r²SCAN+U run on Ni6GeO8 (space group Fm-3m) finished: unit cell volume (Z = 4) = 581.4 Å³
r2SCAN run on Li4Hg intermetallic (space group #87) finished: unit cell volume (10 atoms) = 176.7 Å³
r²SCAN+D3(BJ) run on ZrS2 (space group P63mc) finished: unit cell volume (Z = 2) = 137.8 Å³, volume per atom = 22.97 Å³
PBEsol run on zinc cadmium sulfide (ZnCd2S3) (space group #164) finished: unit cell volume (Z = 1) = 110.4 Å³, volume per atom = 18.40 Å³
rev-vdW-DF2 run on cubic GaSb finished: cell volume = 235.8 Å³, number of formula units Z = 4, volume per atom = 29.48 Å³
AM05 run on anatase HfO2 (space group #141) finished: unit cell volume (12 atoms) = 167.7 Å³, volume per atom = 13.98 Å³
PBE run on FeSiO3 (space group Pbca) finished: volume of the conventional unit cell (80 atoms) = 981.6 Å³, volume per atom = 12.27 Å³
LDA run on CLYC (YLiCs2Cl6) finished: unit cell volume (Z = 4) = 1039 Å³, volume per atom = 25.96 Å³
r²SCAN+D3(BJ) run on H5NBr2 (space group #44) finished: volume of the unit cell (16 atoms) = 252.2 Å³
r2SCAN run on AuBe2 intermetallic (space group #227) finished: unit-cell volume = 262.8 Å³, number of atoms in the cell = 24, volume per atom = 10.95 Å³
r2SCAN run on zirconium niobium carbide (Zr2Nb6C7) (space group #212) finished: cell volume = 751.8 Å³, number of atoms in the cell = 60
SCAN+rVV10 run on titanium tin platinum selenide (TiSnPtSe6) (space group #149) finished: unit cell volume = 217.3 Å³, number of atoms in the cell = 9
PBEsol run on Ba2CaB2Se3S3 (space group P1) finished: cell volume V = 273.5 Å³, number of atoms in the cell = 11, volume per atom = 24.87 Å³
PET-MAD-S 1.6+D3(BJ) (machine-learned potential) run on In3GaSe3S (space group Cm) finished: volume of the conventional unit cell (16 atoms) = 435.9 Å³, volume per atom = 27.24 Å³
r2SCAN run on lead indium chloride (PbInCl3) (space group #161) finished: cell volume (hexagonal axes) = 951.0 Å³, number of atoms in the cell = 30
PET-OMat-S (machine-learned potential) run on barium silver germanide (BaAgGe) (space group #129) finished: volume of the conventional unit cell (Z = 2) = 171.6 Å³